Formula, Symmetry, System, Theory, Remark, Result
Na2LiAg3C6, R32, -, DFT (PBEsol), -, lowest optical phonon at the zone centre (negative if imaginary) 33.38 cm⁻¹; mean electronic relative permittivity 3.846; long-wavelength refractive index (mean over directions) 1.961; birefringence (extraordinary less ordinary index) 0.519
AlGa2NAs2, Imm2, +0.75% uniaxial strain along [100], SevenNet-l3i5 (machine-learned potential), -, lowest optical phonon at the zone centre (negative if imaginary) 68.53 cm⁻¹
Rb2LuScS4, P-3m1, -, PET-MAD-S 1.6 (machine-learned potential), -, lowest optical phonon at the zone centre (negative if imaginary) 43.58 cm⁻¹
MoAsF6, R-3, -, MACE-MPA-0 (machine-learned potential), -, lowest optical phonon at the zone centre (negative if imaginary) 100.1 cm⁻¹
Rb2K2CdSb2, R-3m, -, PET-OMat-S (machine-learned potential), -, lowest optical phonon at the zone centre (negative if imaginary) 27.60 cm⁻¹; mean lattice thermal conductivity at 300 K 0.417 W/(m K); lattice thermal conductivity across the c axis at 300 K 0.459 W/(m K); lattice thermal conductivity along the c axis at 300 K 0.335 W/(m K); mean lattice thermal conductivity at 300 K with a single isotope of each element 0.418 W/(m K)
Pt5Zn, P4/mmm, -, PET-OMat-S (machine-learned potential), -, lowest optical phonon at the zone centre (negative if imaginary) 47.85 cm⁻¹
KNa2VO4, I-42m, under 2.5 GPa pressure, DFT (PBEsol), -, lowest optical phonon at the zone centre (negative if imaginary) 142.4 cm⁻¹
HfAs2, P4/nmm, -, SevenNet-l3i5 (machine-learned potential), -, lowest optical phonon at the zone centre (negative if imaginary) 49.89 cm⁻¹
Li2ZnSiS2Te2, C2, -, HSE06 hybrid DFT, -, lowest optical phonon at the zone centre (negative if imaginary) 72.07 cm⁻¹
Mg2IrCu3, R-3m, -, HSE06 hybrid DFT, -, lowest optical phonon at the zone centre (negative if imaginary) 72.30 cm⁻¹
B2Cl3I3, P-6, under 0.5 GPa pressure, HSE06+D3, -, lowest optical phonon at the zone centre (negative if imaginary) 29.87 cm⁻¹
Mg3HgS4, P-43m, -, DFT-LDA, -, lowest optical phonon at the zone centre (negative if imaginary) 52.12 cm⁻¹
PtCo2, Cmcm, -, DFT (PBEsol), -, lowest optical phonon at the zone centre (negative if imaginary) 98.42 cm⁻¹
FeIrRhGe, F-43m, -, HISS, "doubtful: the cells may be in different spin or electronic states, so their differences needn't come from the stated change", lowest optical phonon at the zone centre (negative if imaginary) -200.9 cm⁻¹
KRhO2, P63/mmc, -, DFT (PBEsol), -, lowest optical phonon at the zone centre (negative if imaginary) 66.82 cm⁻¹; mean lattice thermal conductivity at 300 K 36.08 W/(m K); lattice thermal conductivity across the c axis at 300 K 50.17 W/(m K); lattice thermal conductivity along the c axis at 300 K 7.876 W/(m K); mean lattice thermal conductivity at 300 K with a single isotope of each element 37.62 W/(m K); mean electronic relative permittivity 6.769
SrMgZnGa2, I-4m2, under 1 GPa pressure, HISS, -, lowest optical phonon at the zone centre (negative if imaginary) 99.19 cm⁻¹
Sr2Zn2OSe2F2, I4/mmm, -, r2SCAN meta-GGA, -, lowest optical phonon at the zone centre (negative if imaginary) -34.05 cm⁻¹; mean electronic relative permittivity 4.710; long-wavelength refractive index (mean over directions) 2.170; birefringence (extraordinary less ordinary index) -0.217
CdHgSe2, Cm, -, N12, -, lowest optical phonon at the zone centre (negative if imaginary) 20.55 cm⁻¹
KLiZnTe2, P3m1, -, SevenNet-l3i5 (machine-learned potential), -, lowest optical phonon at the zone centre (negative if imaginary) 47.10 cm⁻¹
AuCd2AlSe4, I-42m, -, HSE06 hybrid DFT, -, lowest optical phonon at the zone centre (negative if imaginary) 16.10 cm⁻¹
MgGa3O, Pm-3m, -, DFT (PBEsol), -, lowest optical phonon at the zone centre (negative if imaginary) -199.6 cm⁻¹
Pd4Se, P-421c, -1% biaxial strain in the (001) plane, r2SCAN meta-GGA, -, lowest optical phonon at the zone centre (negative if imaginary) 66.53 cm⁻¹
VRh, Cmmm, -, r2SCAN meta-GGA, -, lowest optical phonon at the zone centre (negative if imaginary) 142.2 cm⁻¹
Nb5In, P4/mmm, +1.2% biaxial strain in the (001) plane, PET-OMat-S (machine-learned potential), -, lowest optical phonon at the zone centre (negative if imaginary) 65.86 cm⁻¹